Simulation summary

tetragonal ThZrBi (space group #139) / r2SCAN+rVV10, harmonic, at constant volume / harmonic heat capacity CV at 298 K (r2SCAN) 72.9 J/(mol K)
MgGa2SnN4 (space group Pmn21) / r2SCAN, harmonic, at constant volume / harmonic heat capacity CV at 298 K (r2SCAN) 143.2 J/(mol K)
trigonal Fe2Co3Ga (space group #164) / r2SCAN, harmonic, at constant volume / harmonic heat capacity CV at 298 K (r2SCAN) 135.0 J/(mol K)
tetragonal Pb15NiS32 (space group #79) / r2SCAN, harmonic, at constant volume / harmonic heat capacity CV at 298 K (r2SCAN) 1114 J/(mol K)
orthorhombic Hf3SiC (space group #63), element: C / r2SCAN, harmonic, at constant volume / harmonic heat capacity CV at 298 K (r2SCAN) 107.5 J/(mol K)
GePH (space group R3m) / r2SCAN+rVV10, harmonic, at constant volume (remark: relaxed again to a c axis 7% longer than its try's) / harmonic heat capacity CV at 298 K (r2SCAN) 52.8 J/(mol K)
Mn3Co2RuAs3 (space group Amm2) / r2SCAN, harmonic, at constant volume / harmonic heat capacity CV at 298 K (r2SCAN) 209.7 J/(mol K)
rhombohedral Si5O(AsO4)6 (space group #148) / r2SCAN, harmonic, at constant volume / harmonic heat capacity CV at 298 K (r2SCAN) 576 J/(mol K)
orthorhombic Ac2HgIn (space group #51) / r2SCAN, harmonic, at constant volume / harmonic heat capacity CV at 298 K (r2SCAN) 98.8 J/(mol K)
orthorhombic HfTaWB2 (space group #38) / r2SCAN, harmonic, at constant volume / harmonic heat capacity CV at 298 K (r2SCAN) 99.0 J/(mol K)
tetragonal Mg2HgZnSe4 (space group #121) / r2SCAN, harmonic, at constant volume / harmonic heat capacity CV at 298 K (r2SCAN) 187.2 J/(mol K)
monoclinic HfB2O5 (space group #14) / r2SCAN, harmonic, at constant volume / harmonic heat capacity CV at 298 K (r2SCAN) 108.8 J/(mol K)
orthorhombic CsK2Fe8Te8 (space group #71) / r2SCAN, harmonic, at constant volume / harmonic heat capacity CV at 298 K (r2SCAN) 456 J/(mol K)
monoclinic Li2CaMgAl2N4 (space group #7) / r2SCAN, harmonic, at constant volume / harmonic heat capacity CV at 298 K (r2SCAN) 176 J/(mol K)
monoclinic SrMo2O4(PO4)2 (space group #14), element: Sr / r2SCAN, harmonic, at constant volume / harmonic heat capacity CV at 298 K (r2SCAN) 284 J/(mol K)
orthorhombic Ba2IrO3 (space group #71) / r2SCAN, harmonic, at constant volume / harmonic heat capacity CV at 298 K (r2SCAN) 129.6 J/(mol K)
tetragonal NiPt7Si4 (space group #111) / r2SCAN, harmonic, at constant volume / harmonic heat capacity CV at 298 K (r2SCAN) 272 J/(mol K)
tetragonal NaBaAlWO6 (space group #129) / r2SCAN, harmonic, at constant volume / harmonic heat capacity CV at 298 K (r2SCAN) 192 J/(mol K)
rhombohedral MgSnF6 (space group #148), element: Sn / r2SCAN, harmonic, at constant volume / harmonic heat capacity CV at 298 K (r2SCAN) 162.4 J/(mol K)
triclinic Sc5C2Br9 (space group #2) / r2SCAN, harmonic, at constant volume / harmonic heat capacity CV at 298 K (r2SCAN) 358 J/(mol K)
orthorhombic BaCuInS3 (space group #63) / r2SCAN, harmonic, at constant volume / harmonic heat capacity CV at 298 K (r2SCAN) 141.6 J/(mol K)
cubic Mg3HgTe4 (space group #215) / r2SCAN+rVV10, harmonic, at constant volume / harmonic heat capacity CV at 298 K (r2SCAN) 189.6 J/(mol K)
SnPO3Cl3 (space group P-1) / r2SCAN+rVV10, harmonic, at constant volume (remark: relaxed again to a c axis 7% shorter than its try's) / harmonic heat capacity CV at 298 K (r2SCAN) 152.0 J/(mol K)
tetragonal Zr2Ru (space group #123) / r2SCAN, harmonic, at constant volume / harmonic heat capacity CV at 298 K (r2SCAN) 71.1 J/(mol K)